{"formula": "Gd2Cl3 (gadolinium sesquichloride)", "sg": "C2/m", "xc": "HSE06+SOC", "remark": "doubtful", "theoretical widest band gap in the vicinity of the Fermi level [eV]": 0.927, "theoretical E_LUMO − E_HOMO [eV]": 0.927, "maximum spin magnetic moment on a single atom [μB]": 6.844, "maximum absolute m_orb over all atomic sites [μB]": 0.009, "measured": "band gap 0.85 eV (electrical measurements); Gd2Cl3 (phase not stated): ordered moment 5.5 μB (single crystal, for Gd, Gd1 site (octahedra bases), not saturated at 14.5 K, neutron diffraction)"}
{"formula": "Sn2Ga2MgBa", "sg": "P-3m1", "xc": "r2SCAN", "mean Bader basin volume V_Bader of Ba [Å^3]": 29.9, "mean Bader basin volume V_Bader of Mg [Å^3]": 8.2, "mean Bader basin volume V_Bader of Ga [Å^3]": 25.3, "mean Bader basin volume V_Bader of Sn [Å^3]": 35.9}
{"formula": "MnGa2Se4 (manganese gallium selenide)", "sg": "I-42m", "case": "at a temperature of 300 K", "xc": "r2SCAN", "third-order force as a percentage of the second-order force for classical thermal displacements": 19, "four-phonon percentage of the total scattering rate of heat-carrying phonons": 9, "wave-like tunneling share of κ_L in percent": 1}
{"formula": "Ta2FeSr3O9", "sg": "C2/m", "xc": "r2SCAN+U", "valence-band hole effective mass at an angle of 5° to a [m₀]": 3.3, "hole eff. mass (b direction) [m₀]": 10, "m_h at 5° to the (001) plane normal [m₀]": 49}
{"formula": "MgSb4O8", "sg": "P-1", "case": "on the lattice of MgBi4O8", "xc": "HSE06", "theoretical minimum direct energy gap [eV]": 2.868}
{"formula": "Am3Ga4LaO12", "sg": "Pm", "xc": "r2SCAN", "saturation magnetization [T]": 0.91}
{"formula": "Sc5CoNi2In2", "sg": "P4/mbm", "xc": "r2SCAN", "g(E_F) [per eV per atom]": 0.61}
{"formula": "C6H12CuN2O8", "sg": "Fdd2", "xc": "r2SCAN+rVV10", "energy above hull (E_hull) [meV atom⁻¹]": 82, "cohesive energy of the solid [eV atom⁻¹]": 4.59, "mass per unit volume [g/cm^3]": 2.04}
{"formula": "W2NbMnLi4O12", "sg": "P1", "xc": "r2SCAN+U", "electron density-of-states effective mass [m₀]": 1.2, "effective DOS N_c (T = 300 K) [cm^-3]": 3.4e+19, "spacing of the two lowest conduction bands in the spin channel of the CBM [eV]": 1.36, "hole mass [m₀]": 9.6, "effective hole mass for density of states calculations [m₀]": 8.7, "VB effective density of states at room temperature [cm^-3]": 6.4e+20}
{"formula": "GaInN2", "sg": "P3m1", "case": "-3% strain applied along the [0001] axis", "xc": "PBEsol", "mean atomic volume [Å³/atom]": 13.2}
{"formula": "InZnRhTi", "sg": "F-43m", "xc": "r2SCAN", "ε_2 at 3 eV excluding the intraband (Drude) term": 18, "ε_2 at 5 eV excluding the intraband (Drude) term": 9.5}
{"formula": "zinc metagermanate ilmenite", "xc": "optB86b-vdW", "mean atomic volume [Å³/atom]": 10.1}